First-principles data

Fe<sub>7</sub>Al (space group P4/mmm, no. 123), elements: metals
functional: r²SCAN
minimum anti-site pair energy: -0.11 eV

Ca<sub>6</sub>Pt<sub>2</sub>Au (space group Immm, no. 71)
functional: r²SCAN
remark: metallic, and in good metals electrons carry most of the heat
bulk-to-shear modulus ratio: 2.71
v<sub>l</sub>: 3.51 km s⁻¹
shear-wave speed c<sub>s</sub>: 1.75 km s⁻¹
Debye sound velocity v<sub>D</sub>: 1.96 km s⁻¹
characteristic Debye temperature Θ: 190 K
minimal lattice thermal conductivity (k<sub>min</sub>): 0.41 W m⁻¹ K⁻¹

Sc<sub>9</sub>Ni<sub>5</sub>Ge<sub>8</sub> (space group Immm, no. 71)
functional: r²SCAN
average on-site harmonic force constant for scandium: 108 N/m
average on-site harmonic force constant for nickel: 117 N/m
average on-site harmonic force constant for germanium: 155 N/m

NbPt<sub>2</sub>Cu (space group Pmmn, no. 59)
functional: r²SCAN
position of the reflectivity dip: 420 nm
reflectance at the dip minimum: 52 %

Mg(NO<sub>3</sub>)<sub>3</sub> (space group Cc, no. 9)
functional: r²SCAN
heat of formation: -0.60 eV atom⁻¹

SrCoNi2 (space group R-3m)
functional: PBEsol+SOC
DOS near E<sub>F</sub> (about ±0.2 eV): 1.043 states/eV per atom
maximum atom-resolved spin moment: 1.557 Bohr magnetons
maximum on-site orbital magnetic moment (absolute value): 0.034 Bohr magnetons

YFeF<sub>6</sub> (space group Fm-3m, no. 225), (0 0 1) surface plane, film 12.3 angstroms in thickness
functional: r²SCAN
net spin moment: 0.62 μB/atom

Au<sub>2</sub>GeTe<sub>3</sub> (space group Imm2, no. 44)
functional: GGA-PBEsol
frequency of the lowest Γ-point optical mode (negative values denote imaginary frequencies): 24.41 cm-1

Ca<sub>2</sub>Rh<sub>5</sub>GaSi<sub>2</sub> (space group P4/mbm, no. 127)
functional: r²SCAN
abs(C<sub>Q</sub>) for Ga: 22.2 MHz
highest ν<sub>NQR</sub>(Ga): 11.1 MHz
V<sub>zz</sub>(Si): 0.60 ×10²¹ V/m²
(V<sub>xx</sub> − V<sub>yy</sub>)/V<sub>zz</sub> at the Si site: 0.48

GeF<sub>2</sub> (101) deposited on LiNbO<sub>2</sub> (0001)
functional: r2SCAN+rVV10 with HSE06 band edges
VBM of GeF<sub>2</sub> relative to LiNbO<sub>2</sub>: -3.50 eV
CBM of GeF<sub>2</sub> relative to LiNbO<sub>2</sub>: -0.715 eV

Sr<sub>3</sub>Pt<sub>4</sub>Zn<sub>7</sub> (space group C2/m, no. 12)
functional: r²SCAN
small-sphere absorption in water over the 400–700 nm range: 23 μm²/μm³
small-sphere absorption in water over the 700–1350 nm range: 4.2 μm²/μm³

Ag<sub>2</sub>FeBr<sub>4</sub> (space group I-42m, no. 121)
functional: r2SCAN+U+rVV10
heat of formation: -0.53 eV atom⁻¹

CdZn<sub>2</sub>S<sub>3</sub> (space group Cc, no. 9), cadmium monovacancy
functional: r2SCAN with HSE06 band edges
emission bandwidth at 300 K for electron capture by a center of charge -1: 0.35 eV

Sr<sub>2</sub>LaIr (space group Amm2, no. 38)
functional: r2SCAN+rVV10
absorptive part of the interband relative permittivity at 0.5 eV: 67
absorptive part of the interband relative permittivity at 0.75 eV: 45
absorptive part of the interband relative permittivity at 1 eV: 25
absorptive part of the interband relative permittivity at 1.25 eV: 19
absorptive part of the interband relative permittivity at 1.5 eV: 16
absorptive part of the interband relative permittivity at 2 eV: 15

HfTi<sub>4</sub>Nb<sub>2</sub> (space group R-3m, no. 166)
functional: r²SCAN
log-log slope of magnetic moment versus volume: 2.25
K: 114 GPa

Ca<sub>8</sub>ZnSn<sub>2</sub> (space group C2/m, no. 12)
functional: r²SCAN
second-order elastic constant C<sub>46</sub>: -0.8 GPa